Computed values

crystal, space group, theory, result
half-Heusler AuMgSn, -, DFT-r2SCAN, unscreened Drude plasma energy 6.78 eV; energy of the lowest plasmon mode 2.13 eV; width Δ(ħω) of the transparency band above the plasmon 0.00 eV; plasmonic FOM (−Re ε/Im ε) at 633 nm 1.3; percentage of solar radiation absorbed by an opaque slab 34 %; fraction of daylight transmitted by a 10-nm-thick film 69 %
B₂CCo₂Y, #139, DFT-r2SCAN, "unscreened Drude plasma energy 3.19 eV; minimum principal-axis bare plasma energy ħω_p,min 2.71 eV; energy of the lowest plasmon mode 19.36 eV; percentage of solar radiation absorbed by an opaque slab 43 %; fraction of daylight transmitted by a 10-nm-thick film 20 %; width of the hyperbolic region 0.00 eV"
Ta3NiRu2, Cmmm, DFT-r2SCAN, "unscreened Drude plasma energy 2.90 eV; minimum principal-axis bare plasma energy ħω_p,min 2.10 eV; energy of the lowest plasmon mode 22.15 eV; percentage of solar radiation absorbed by an opaque slab 42 %; fraction of daylight transmitted by a 10-nm-thick film 19 %; width of the hyperbolic region 0.00 eV"
C₁₈H₁₂AuS₁₂, #2, r2SCAN+rVV10, "unscreened Drude plasma energy 0.99 eV; minimum principal-axis bare plasma energy ħω_p,min 0.54 eV; energy of the lowest plasmon mode 0.72 eV; width Δ(ħω) of the transparency band above the plasmon 0.16 eV; percentage of solar radiation absorbed by an opaque slab 83 %; fraction of daylight transmitted by a 10-nm-thick film 89 %"